Calculated properties

We ran r2SCAN+U+rVV10 on KMgMoCl6 (space group P-31c) and found that its mean Mo spin moment together with the spin it induces in its surroundings is 3 μB.
When MgCoTeO6 (space group P312) is calculated with r2SCAN+U, the principal component of the electric field gradient at the magnesium site is -0.30 ×10²¹ V/m², the EFG asymmetry (Mg) is 0.00, the absolute value of eQV_zz/h at the magnesium nucleus is 1.46 MHz, the maximum magnesium nuclear quadrupole resonance (NQR) frequency is 0.437 MHz, the principal component of the electric field gradient at the cobalt site is 13.7 ×10²¹ V/m² and the EFG asymmetry (Co) is 0.01.
When the (001) surface plane of Ir2Pt (space group Cmcm) (9.6-Å-thick slab) is calculated with PBEsol, the γ_surf is 2.9 J/m^2.
When Pb4HgSe5 (space group I4/mmm) is calculated with r2SCAN+rVV10, the average Bader volume of Pb is 25.5 Å3, the average Bader volume of Hg is 23.8 Å3 and the average Bader volume of Se is 30.8 Å3.
When Cr2PaMoO8 (space group C2) is calculated with HSE06, the computed E_gap is 1.9 eV.
When BaMgAgAl2 (space group Imm2) is calculated with r²SCAN, the N(EF) is 0.47 per eV per atom.
We ran r2SCAN+U, with HSE06's ε∞ on LMP (LiMnPO4) (space group Pnma) and found that its highest optical phonon frequency for q → 0 including the nonanalytic term is 1167 1/cm and its birefringence Δn at zero frequency is 0.356.
We ran r2SCAN+rVV10 on BaH2Br4 (space group Fdd2) and found that its electron effective mass along [010] is 1.5 m0, its electron effective mass along a is 1.9 m0 and its electron effective mass along the c axis is 2.8 m0.
When MgBe2Zn2Te5 (space group R3m) is calculated with r²SCAN, the lowest optical phonon frequency at Γ (imaginary shown as negative) is 29.13 1/cm, the lattice thermal conductivity at 300 K, averaged over x, y and z is 11.77 W/m-K, the 300 K lattice thermal conductivity (LTC) transverse to the c axis is 14.00 W/m-K and the isotopically pure lattice thermal conductivity κ_pure at 300 K, averaged over x, y and z is 12.47 W/m-K.
When titanium(IV) selenide (TiSe2) (space group Pbcn) (at the lattice parameters of PbSe2) is calculated with PBEsol (remark: doubtful), the imaginary refractive index (589 nm) is 2.029.
We ran r2SCAN+U on Li2CdNiF6 (space group R3) and found that its principal component of the electric field gradient at the cadmium site is 3.27 ×10²¹ V/m², its EFG asymmetry (Cd) is 0.00, its principal component of the electric field gradient at the nickel site is 0.023 ×10²¹ V/m², its EFG asymmetry (Ni) is 0.00, its absolute value of eQV_zz/h at the nickel nucleus is 0.090 MHz and its maximum nickel nuclear quadrupole resonance (NQR) frequency is 0.045 MHz.
We ran r2SCAN+rVV10 on La6Sn2AsTe3 (space group C2/m) and found that its density of states at the Fermi energy including spin-orbit interaction is 0.25 per eV per atom.
When La2Ga3Sn3 (space group Pmmm) is calculated with r²SCAN, the hyperbolic bandwidth is 0.00 eV and the avg. Im ε_inter for λ from 800 to 2500 nm is 51.
When Lu3Ge4 (space group Cmcm) is calculated with r²SCAN, the absorptive part of the interband relative permittivity at 0.5 eV is 19, the absorptive part of the interband relative permittivity at 0.75 eV is 23, the absorptive part of the interband relative permittivity at 1 eV is 28, the absorptive part of the interband relative permittivity at 1.25 eV is 28, the absorptive part of the interband relative permittivity at 1.5 eV is 30 and the absorptive part of the interband relative permittivity at 2 eV is 23.
When Lu3As2Se (space group P-3m1) is calculated with r²SCAN, the Fermi-level DOS projected onto Lu 5d orbitals (per eV per Lu atom) is 0.36, the Fermi-level DOS projected onto Lu 4f orbitals (per eV per Lu atom) is 0.001, the Fermi-level DOS projected onto As 4s orbitals (per eV per As atom) is 0.002, the Fermi-level DOS projected onto As 4p orbitals (per eV per As atom) is 0.057 and the Fermi-level DOS projected onto Se 4p orbitals (per eV per Se atom) is 0.046.
When HgZn3S2Te2 (space group R3m) is calculated with Stillinger-Weber (force field) (remark: without LO-TO splitting), the maximum zone-center phonon frequency (no LO-TO splitting) is 438 1/cm.
We ran r2SCAN+rVV10 with HSE06 band edges on R-3m Bi4Se3(0001) on P-3m1 MgCl2(0001) (remark: this method failed a lab check: a barrier's change between two metals on one substrate) and found that its electron barrier height is 2.08 eV and its hole barrier height is 4.92 eV.
When Cs3HI2 (space group P-3m1) is calculated with r2SCAN+rVV10, the absolute value of eQV_zz/h at the iodine nucleus is 58.7 MHz and the maximum iodine nuclear quadrupole resonance (NQR) frequency is 17.6 MHz.
When KSbTe2 (space group C2/c) is calculated with vdW-DF-cx, the volume is 38 Å3/atom.
We ran HSE06 on C on O's site next to Si on Zr's site in monoclinic ZrO2 (space group P21/c) and found that its metastable charge-state transition level (2-/-) referenced to the VBM is 3.24 eV and its metastable charge-state transition level (2-/-) under the CBM is 1.97 eV.
When a missing Al atom in Ga3AlN4 (space group P-43m) is calculated with r2SCAN with HSE06 band edges, the charge-state transition level (3-/2-) referenced to the VBM is 2.94 eV and the charge-state transition level (3-/2-) under the CBM is 0.69 eV.
When La2Co3NiAs4 (space group P-4m2) is calculated with r²SCAN, the absolute value of eQV_zz/h at the nickel nucleus is 11.7 MHz and the maximum nickel nuclear quadrupole resonance (NQR) frequency is 5.83 MHz.
When glassy In14Ga8Te73Se5 (at.%) is calculated with r2SCAN+rVV10 (remark: a learned potential made the glass), the mass density is 5.67 g/cc.
We ran r²SCAN on Mo2Rh5Pt5 (space group C2/m) and found that its Fermi-level DOS projected onto Mo 4d orbitals (per eV per Mo atom) is 0.59, its Fermi-level DOS projected onto Rh 4d orbitals (per eV per Rh atom) is 0.83 and its Fermi-level DOS projected onto Pt 5d orbitals (per eV per Pt atom) is 0.57.